Formula  Symmetry  Theory  Result
AlB5N3P3  P3m1, #156  rev-vdW-DF2  unit cell volume (12 atoms) 131.8 Å³; volume per atom 10.98 Å³
C8H5ClIN3  Pna2_1, #33  r2SCAN+rVV10  unit cell volume 930.2 Å³; number of formula units Z 4